crystal	space group	functional	remark	result
CaZnGe	P63/mmc, No. 194	HSE06+SOC	-	Seebeck coefficient S of the undoped material at 300 K -33 μV/K; Seebeck coefficient S of the undoped material at 600 K -33 μV/K; Seebeck coefficient S of the undoped material at 900 K -29 μV/K
SrCa2As2	P-3m1	r²SCAN+SOC	-	Seebeck coefficient S of the undoped material at 900 K -517 μV/K
Bi2Ge3Te6	R3m, No. 160	HSE06+SOC	-	Seebeck coefficient S of the undoped material at 300 K -11 μV/K; Seebeck coefficient S of the undoped material at 600 K -20 μV/K
SrInAs	Pnma	HSE06+SOC	-	intrinsic Seebeck coefficient along the c axis at 300 K -54 μV/K; intrinsic Seebeck coefficient along the c axis at 600 K -79 μV/K; intrinsic Seebeck coefficient along the c axis at 900 K -89 μV/K
SnGe3Te4	Pmn21, No. 31	r²SCAN+SOC	The undoped crystal's own electrons and holes change the coefficient by 10 μV/K or more up to 10¹⁸ per cm³ at 600 K and up to 10¹⁹ at 900 K, and the second set's often at heavier doping and lower temperature too. Those values hang on the gap, and on giving electrons and holes the same relaxation time. r2SCAN usually makes a gap too narrow. HSE06 gives these bands a gap of 0.64 eV	intrinsic Seebeck coefficient along the c axis at 300 K 115 μV/K; intrinsic Seebeck coefficient along the c axis at 600 K 101 μV/K; intrinsic Seebeck coefficient along the c axis at 900 K 77 μV/K
La3CuSiSe7	P63, No. 173	r²SCAN+SOC	-	Seebeck coefficient S of the undoped material at 900 K -484 μV/K
MgCd4O5	I-4, No. 82	HSE06+SOC	-	Sa (undoped, 900 K) -742 μV/K; intrinsic Seebeck coefficient along the c axis at 900 K -721 μV/K
BaNi2P4	Immm, No. 71	HSE06+SOC	-	Seebeck coefficient S of the undoped material at 300 K 7 μV/K; Seebeck coefficient S of the undoped material at 600 K 12 μV/K; Seebeck coefficient S of the undoped material at 900 K 18 μV/K